First-principles data

We ran hybrid DFT (HSE06) on Ga on Hf's site in HfZrO4 in Pc (an ordered alloy) and found that its metastable transition level ε(−1/−2) measured from the VBM is 5.43 eV and its metastable transition level ε(−1/−2) measured down from the CBM is 0.15 eV.
When the complex formed by a C-on-O substitution and a Li-on-Ga substitution (C_O–Li_Ga) in beta-Ga2O3 in C2/m, no. 12 is calculated with hybrid DFT (HSE06) (remark: C_O–Li_Ga(0) has rearranged away from the named sites; C_O–Li_Ga(-1) has rearranged away from the named sites), the metastable transition level ε(0/−1) measured from the VBM is 3.38 eV and the metastable transition level ε(0/−1) measured down from the CBM is 0.80 eV.